DFT results

Q: What does DFT-r2SCAN give for Ta6Mn5Co (No. 71)?
A: The energy of formation is -0.13 eV per atom.

Q: What does AM05 give for Cs4Au2HCl (P2/m) (remark: doubtful: it includes the strain energy of another functional's geometry)?
A: The energy of formation is -0.57 eV per atom.

Q: What does DFT-PBEsol give for Zr2AgAl (No. 123)?
A: The energy of formation is -0.31 eV per atom.

Task: estimate the DFT-PBEsol result for Hf4B2GeZn (No. 187).
Answer: energy of formation -0.43 eV per atom

Q: What does DFT-r2SCAN give for ScTaRuRh (No. 216)?
A: The energy of formation is -0.65 eV per atom.

Task: estimate the r²SCAN+rVV10 result for CsCdP (No. 64).
Answer: energy of formation -0.44 eV per atom

Q: What does DFT-PBEsol give for Rb4CuAgP2 (No. 38) (superlattice period 2 + 2)?
A: The energy of formation is -0.29 eV per atom.

Task: estimate the PET-MAD-S 1.6 (machine-learned potential) result for Nb2AlSn3 (Fdd2).
Answer: energy of formation -0.05 eV per atom